First-principles data

Nb2RhGa (Pmmm)
functional: r2SCAN
real part of the dielectric constant at a wavelength of 633 nm: 0.77
imaginary part of the relative permittivity at 633 nm: 26

NaCuTiTeSe2 (P21/m)
functional: r2SCAN
density of states at the Fermi energy: 0.18 per eV per atom

hexagonal Rh2Mg (P6_3/mmc)
functional: r2SCAN+rVV10
formation enthalpy: -0.28 eV/atom

monoclinic NiY6Se5 (C2/m)
functional: r2SCAN
real part of the dielectric constant at a wavelength of 633 nm: 1.7
imaginary part of the relative permittivity at 633 nm: 5.6

CsCeZnTe3 (Cmcm)
functional: r2SCAN+rVV10
shear modulus: 12 GPa
E: 29 GPa

orthorhombic AuSH (Aem2)
functional: r2SCAN
Eg (r2SCAN, no SOC): 1.95 eV

Ba2PtAu3Sn4 (P-4m2)
functional: r2SCAN
450 nm reflectance: 46 %
550 nm reflectance: 56 %
633 nm reflectance: 59 %
650 nm reflectance: 59 %

orthorhombic PtIrWNb (Pmmm)
functional: r2SCAN
remark: metallic, and in good metals electrons carry most of the heat
B/G ratio: 1.83
vl: 5.42 km/s
transverse wave speed cT: 3.05 km/s
Debye sound velocity vD: 3.39 km/s
characteristic Debye temperature Θ: 405 K
minimum lattice contribution to the thermal conductivity: 1.0 W/m·K

monoclinic SnZnAu4 (P2/m)
functional: r2SCAN
450 nm reflectance: 68 %
550 nm reflectance: 72 %
633 nm reflectance: 76 %
650 nm reflectance: 77 %

gamma-cobalt metavanadate (P-1)
functional: HSE06
high-frequency dielectric constant: 5.12
index of refraction: 2.26
birefringence Δn: 0.184
normal-incidence reflectance below the band gap: 0.150
electronic polarizability: 13.7 Å³ per formula unit

orthorhombic TiMnSb2O8 (Cmmm)
functional: HSE06
high-frequency dielectric constant: 4.59
index of refraction: 2.14
birefringence Δn: 0.169
normal-incidence reflectance below the band gap: 0.132
electronic polarizability: 17.9 Å³ per formula unit

P63/mmc PtSn(10-10) on Ia-3 La2O3(110)
functional: r2SCAN+rVV10 with HSE06 band edges
remark: this method failed a lab check: a barrier's change between two metals on one substrate
n-type barrier height: 1.61 eV
p-type barrier height: 3.30 eV

triclinic Cd3PbSe2S2 (P1), ordering with P1 symmetry, 68% of pairs unlike
functional: SevenNet-l3i5 (machine-learned potential)
V/N: 29.2 A^3/atom

tetragonal Ga4PdIr3 (P4/mmm)
functional: r2SCAN
free-carrier plasma frequency: 4.96 eV
root mean square (RMS) electron velocity on the Fermi surface: 5.74 ×10⁵ m/s
product of resistivity and mean free path: 12.8 ×10⁻¹⁶ Ω m²
lowest free-carrier plasma energy: 4.45 eV
largest principal plasma frequency: 5.19 eV
ρλ product along the best axis: 11.6 ×10⁻¹⁶ Ω m²

orthorhombic BiSr2RbO5 (Immm)
functional: SevenNet-l3i5 (machine-learned potential)
formation enthalpy: -1.92 eV/atom

orthorhombic ZnAg2Y (Cmcm)
functional: r2SCAN
mean Bader charge on yttrium atoms: 1.69 e
mean Bader charge on silver atoms: -0.70 e
mean Bader charge on zinc atoms: -0.28 e

rhombohedral IrSr4O6 (R-3c)
functional: r2SCAN+rVV10
density: 6.59 g/cc
formation energy ΔEcp relative to the most competing phases: -25 meV/atom
cohesive energy of the solid: 5.51 eV/atom

Fe6GaAl5 (Cmmm), (132) surface
functional: r2SCAN
surface formation energy: 1.58 J m-2

orthorhombic SnInAgSe3 (Cmcm)
functional: r2SCAN+rVV10
formation enthalpy: -0.45 eV/atom

orthorhombic Ni3Np2Si5 (Ibam)
functional: r2SCAN
V/N: 15.2 A^3/atom

cubic ordered GaSb0.75As0.25 (P-43m), electrons
functional: HSE06 with spin–orbit coupling
thermoelectric power at 300 K and a carrier density of 1e+18 cm⁻³: -246 μV/K
thermoelectric power at 300 K and a carrier density of 1e+19 cm⁻³: -89 μV/K
thermoelectric power at 300 K and a carrier density of 1e+20 cm⁻³: -31 μV/K

orthorhombic Cd3RhK (Cmmm)
functional: r2SCAN
magnetization M: 0.00 Bohr magnetons per atom

monoclinic Al7BN8 (Cm), Ta substitutional on Al (Ta_Al), Wyckoff site 4b, x = 0.34, y = 0.24, z = 0.17
functional: HSE06
(2+/1+) CTL above the VBM: 3.07 eV
(2+/1+) CTL below the CBM: 1.98 eV
(1+/0) CTL above the VBM: 3.49 eV
(1+/0) CTL below the CBM: 1.56 eV
(0/1−) CTL above the VBM: 4.17 eV
(0/1−) CTL below the CBM: 0.89 eV

triclinic Cd2MnP2O8 (P-1)
functional: r2SCAN+U
V/N: 12.8 A^3/atom